r2SCAN predicts that tetragonal PtTiZr2 (No. 123) has a cell volume V of 76.73 Å³ and a number of atoms in the cell of 4.
r2SCAN+rVV10 predicts that trigonal CrS2Se2Ta (No. 156) has a unit-cell volume (6 atoms) of 115.7 Å³.
PET-MAD-S 1.6 (machine-learned potential) predicts that Ga2Se3S2 (Cm) has a volume of the conventional unit cell (Z = 2) of 336.5 Å³ and a volume per atom of 24.03 Å³.
PBEsol gives tetragonal Ag2CaS4 (No. 88) a unit-cell volume (Z = 4) of 575.1 Å³ and a volume per atom of 20.54 Å³.